Computed values

## Ge2Al2Te5 (space group P-3m1)
rev-vdW-DF2 results
unit cell volume (9 atoms): 244.5 Å³

## ZrCuGaAl (space group Pmmm)
PET-MAD-S 1.6 (machine-learned potential) results
unit cell volume (4 atoms): 63.88 Å³
volume per atom: 15.97 Å³

## Al5PAs2Sb2 (space group Cm)
MACE-MPA-0 (machine-learned potential) results
unit-cell volume: 499.7 Å³
number of formula units Z: 2

## AgTaS3 (space group R3c)
PBE results
unit-cell volume (hexagonal axes, Z = 6): 620.0 Å³